r²SCAN+U, scaled to measurement gives tetragonal ZnGa2S4 (zinc gallium sulfide) [#111] an Eem(Mn²⁺) from r²SCAN+U of 2.03 eV.